Calculated properties

Cs2SrS2O8 (R-3m) by LDA -> unit cell volume (hexagonal axes, 39 atoms) 597.3 Å³, volume per atom 15.32 Å³
orthorhombic Ni3RuSi8 (Cmmm, No. 65) by PBEsol -> unit cell volume 323.0 Å³, number of atoms in the cell 24
cubic Fe16Mg6P7 (Fm-3m, No. 225) by PBE -> unit cell volume (Z = 4) 1395 Å³, volume per atom 12.03 Å³
wurtzite Si0.5Ge0.5 by LDA -> unit cell volume 83.27 Å³, number of atoms in the cell 4
orthorhombic NiPtZr2 (Amm2, No. 38) by GAM (remark: doubtful: it relaxed to a cell whose proportions differ from the given one's by over 8%) -> unit cell volume 146.6 Å³, number of formula units Z 2
monoclinic InO2Sn (C2/m, No. 12) by PBEsol -> unit cell volume (Z = 2) 126.0 Å³, volume per atom 15.75 Å³
tetragonal H4PtSr2 (I4/mmm, No. 139) by SevenNet-l3i5 (machine-learned potential) -> unit cell volume 209.8 Å³, number of atoms in the cell 14
orthorhombic hafnium(IV) silicate (Cmmm, No. 65) by PBE -> unit cell volume (12 atoms) 123.1 Å³
Na4IrO4 (I4/m) by r2SCAN -> unit cell volume 237.4 Å³, number of atoms in the cell 18
tetragonal GaGe2Np (P4/mmm, No. 123) by r2SCAN -> unit cell volume 77.04 Å³, number of formula units Z 1
trigonal NNbTa (P3m1, No. 156) by PBE -> unit cell volume (Z = 1) 41.03 Å³
MgRuPd2 (P4/mmm) by MS1 -> unit cell volume (4 atoms) 58.51 Å³, volume per atom 14.63 Å³
cubic trivanadium silicide by PBEsol -> unit cell volume (8 atoms) 100.5 Å³
trigonal Al2O6PbZr (P-3m1, No. 164) by r2SCAN+rVV10 -> unit cell volume (Z = 1) 121.2 Å³, volume per atom 12.12 Å³
rhombohedral Al2Cu2Ni (R3m, No. 160) by PBEsol -> unit cell volume (hexagonal axes, 15 atoms) 188.2 Å³
cubic potassium metaniobate by PBE -> unit cell volume 65.24 Å³, number of formula units Z 1